Simulation summary

According to PET-OMat-S (machine-learned potential), α-Ga2O3 [R-3c] has a unit-cell volume (hexagonal axes) of 303.0 Å³ and a number of formula units Z of 6. At the PBEsol level, diantimony tetroxide (SbO2) [No. 33] shows a unit-cell volume (24 atoms) of 313.2 Å³.